Formula & Symmetry & Theory & Remark & Magnetic moment per formula unit [μB] \\
\hline
Sc3AsTe2 & C2/m & GGA-PBEsol & - & 0.00 \\
ScBr2Cl & No. 12 & HSE06+D3 & - & 0.00 \\
Ni9Cu3Ge10Si2 & No. 6 & r2SCAN+rVV10 & - & 0.00 \\
LiCa3OsO6 & No. 167 & r2SCAN+D3 & in its own antiferromagnetic order & 0.00 \\
alpha-ThC2 & C2/c & vdW-DF3-opt2 & - & 0.00 \\
RbMnVCl6 & No. 5 & r2SCAN+U+rVV10 & - & 7.00 \\
CsBi2ClF6 & Cmcm & r2SCAN+rVV10 & - & 0.00 \\
Rb2KPdO2 & No. 58 & r2SCAN+rVV10 & - & 0.00 \\
Ca2CuZn2Sb3 & No. 186 & HSE & - & 0.00 \\
Hf2Mn4InGa2C3 & Cmcm & r²SCAN & - & 0.00 \\
AgS & No. 12 & r2SCAN+D4 & - & 0.00 \\
LuNiZnIn4 & P4/mmm & GGA-PBEsol & - & 0.00 \\